r²SCAN gives the 193Ir Mössbauer parameters of La₂Ir₃PdAs₄ [No. 115] an average isomer shift relative to Ir metal of -0.22 mm/s.

r²SCAN gives the 193Ir Mössbauer parameters of Ir₅Ga [No. 65] an average isomer shift relative to Ir metal of -0.14 mm/s.

r²SCAN gives the 193Ir Mössbauer parameters of Ta₄Ir₅Ga [No. 47] an average isomer shift relative to Ir metal of 0.66 mm/s.

r²SCAN predicts that the 193Ir Mössbauer parameters of CaLa₅Ir₄ [No. 12] has an average isomer shift relative to Ir metal of 2.69 mm/s.

r²SCAN predicts that the 193Ir Mössbauer parameters of Ti₅RhIr₄ [No. 123] has an average isomer shift relative to Ir metal of 1.33 mm/s.

r²SCAN predicts that the 193Ir Mössbauer spectrum of Ta3Ir4Zn [P4/mmm] has an average isomer shift relative to Ir metal of 0.61 mm/s.

r²SCAN gives the 193Ir Mössbauer parameters of Ba₇Ir₁₂B₁₂ [No. 166] an average isomer shift relative to Ir metal of 0.83 mm/s.

r²SCAN predicts that the 193Ir Mössbauer parameters of La₂CoIr₃Si₄ [No. 115] has an average isomer shift relative to Ir metal of 1.05 mm/s.